Simulation summary

HgPdSe2 (space group C2/m); vdW-DF-cx; volume of the unit cell (8 atoms) 181.0 Å³; volume per atom 22.62 Å³
B<sub>2</sub>GeMgO<sub>6</sub> (space group R-3, No. 148); r²SCAN+rVV10; volume of the unit cell (hexagonal axes) 258.6 Å³; number of atoms in the cell 30
Co<sub>2</sub>Pt<sub>8</sub>Si (space group P4/mmm, No. 123); DFT (r2SCAN); volume of the unit cell (Z = 1) 162.9 Å³
Al<sub>2</sub>As<sub>3</sub>In<sub>3</sub>N<sub>2</sub> (space group R3m, No. 160); MACE-MPA-0 (machine-learned potential); volume of the unit cell (hexagonal axes, 30 atoms) 638.7 Å³; volume per atom 21.29 Å³
AgCrF<sub>6</sub>Pd (space group P4<sub>2</sub>nm, No. 102); r²SCAN+U; volume of the unit cell (18 atoms) 249.1 Å³
CdCl<sub>2</sub> (space group R-3m, No. 166); DFT (LDA); volume of the unit cell (hexagonal axes) 199.7 Å³; number of formula units Z 3
Sc<sub>5</sub>Si<sub>3</sub> (space group P6<sub>3</sub>/mcm, No. 193); DFT (r2SCAN); volume of the unit cell 314.4 Å³; number of formula units Z 2
BaCs<sub>2</sub>EuI<sub>6</sub> (space group P3, No. 143); DFT (PBE); volume of the unit cell (Z = 2) 1225 Å³
LaY2PuO8 (space group Cmmm); DFT (r2SCAN); volume of the unit cell 369.4 Å³; number of atoms in the cell 24
Rh3Bi14 (space group Fddd); r²SCAN+rVV10; volume of the unit cell 3820 Å³; number of formula units Z 8; volume per atom 28.09 Å³
CsCu<sub>4</sub>P<sub>3</sub> (space group R-3m, No. 166); HSE03; volume of the unit cell (hexagonal axes) 452.1 Å³; number of formula units Z 3
cubic GaN; DFT (r2SCAN); volume of the unit cell (8 atoms) 91.50 Å³
Pd<sub>4</sub>SSe<sub>7</sub> (space group P3m1, No. 156); r²SCAN+D3(BJ); volume of the unit cell 233.4 Å³; number of formula units Z 1
AsB<sub>2</sub>P (space group I-42d, No. 122); DFT (PBEsol); volume of the unit cell (16 atoms) 199.9 Å³
Zn2SnGeO6 (space group R3); MACE-MPA-0 (machine-learned potential); volume of the unit cell (hexagonal axes) 333.9 Å³; number of atoms in the cell 30
N<sub>3</sub>WZr<sub>2</sub> (space group Immm, No. 71); hybrid DFT (HSE06); volume of the unit cell 134.1 Å³; number of formula units Z 2
O<sub>8</sub>Ta<sub>2</sub>VZn<sub>2</sub> (space group C2/c, No. 15); r²SCAN+U; volume of the unit cell 590.7 Å³; number of atoms in the cell 52
WC-type NTa; SCAN; volume of the unit cell 21.36 Å³; number of atoms in the cell 2; volume per atom 10.68 Å³
NaScTe<sub>2</sub> (space group R-3m, No. 166); hybrid DFT (HSE06); volume of the unit cell (hexagonal axes) 346.9 Å³; number of atoms in the cell 12
K2TeS3 (space group Cc); DFT (PBEsol); volume of the unit cell (24 atoms) 721.7 Å³; volume per atom 30.07 Å³
Cu<sub>6</sub>GeSe<sub>8</sub>W (space group F-43m, No. 216); PET-OMAD-S (machine-learned potential); volume of the unit cell (Z = 4) 1348 Å³
Hf5ZrO6 (space group P-6); HISS; volume of the unit cell (Z = 1) 148.8 Å³
AgAu4Sn (space group C2); DFT (r2SCAN); volume of the unit cell (12 atoms) 220.3 Å³
NaIn2PuI6 (space group R3); r²SCAN+rVV10; volume of the unit cell (hexagonal axes, 30 atoms) 1273 Å³
AsIn<sub>2</sub>N (space group R3m, No. 160); DFT (r2SCAN); volume of the unit cell (hexagonal axes, Z = 3) 258.0 Å³
Al3In (space group I4/mmm); DFT (PBEsol); volume of the unit cell 149.1 Å³; number of formula units Z 2
BeSSeTeZn<sub>2</sub> (space group C2, No. 5); DFT (PBEsol); volume of the unit cell 505.5 Å³; number of atoms in the cell 24; volume per atom 21.06 Å³
Cd<sub>2</sub>N<sub>2</sub>Zn (space group I4/mmm, No. 139); PET-MAD-S 1.6 (machine-learned potential); volume of the unit cell 144.0 Å³; number of formula units Z 2
F<sub>9</sub>Li<sub>5</sub>Mg<sub>2</sub>O<sub>2</sub>Sr<sub>2</sub> (space group P4mm, No. 99); DFT (r2SCAN); volume of the unit cell 866.4 Å³; number of formula units Z 4; volume per atom 10.83 Å³
GaN<sub>2</sub>NiZr<sub>4</sub> (space group P-6m2, No. 187); PET-OMat-S (machine-learned potential); volume of the unit cell (8 atoms) 124.5 Å³
Ag<sub>2</sub>BaSbSe<sub>4</sub> (space group I222, No. 23); r²SCAN+rVV10; volume of the unit cell (16 atoms) 450.4 Å³; volume per atom 28.15 Å³
TaNbN2 (space group P321); PET-OMAD-S (machine-learned potential); volume of the unit cell (12 atoms) 135.3 Å³